Calculated properties

Formula; Symmetry; Functional; Remark; Result
RhP3O9; P-1; DFT-r2SCAN; -; "energy above hull 0.0 meV/atom; cohesive energy 5.17 eV/atom; density 3.13 g/cm³"
Ba2Ga3Al; Fmmm; DFT-r2SCAN; -; volume 29.4 Å³/atom
BaMgPt; P4/nmm; DFT-r2SCAN; -; "absorption of a small sphere in water (400 to 700 nm) 23 μm²/μm³; absorption of a small sphere in water (700 to 1350 nm) 5.8 μm²/μm³"
ScZr2Zn6; P6/mmm; DFT-r2SCAN; -; calculated band gap 0.00 eV
GdOs2Si2; I4/mmm; DFT-r2SCAN; -; "interband ε2 (3 eV) 10; interband ε2 (5 eV) 10"
PbInCl3; R-3; r²SCAN+rVV10; -; "energy above hull 62 meV/atom; cohesive energy 3.16 eV/atom; density 4.74 g/cm³; formation energy with spin-orbit coupling -1.157 eV/atom"
Sn4GeTe4Se; R3m; r²SCANh; -; volume 31.0 Å³/atom
TaPt5; P-62m; DFT-PBEsol; -; energy of formation -0.49 eV/atom
Zn16Si16PN31; P1; r²SCANh; -; energy of formation -0.94 eV/atom
Rb2Ni2USe4; P-1; r²SCAN+rVV10; -; calculated whole band gap of the insulating spin 1.54 eV
SmCu2Si2; I4/mmm; DFT-r2SCAN; 4f moments left out; net moment 0.00 μB/atom
PbBF5; Pmn21; SevenNet-0 (machine-learned potential); -; volume 13.2 Å³/atom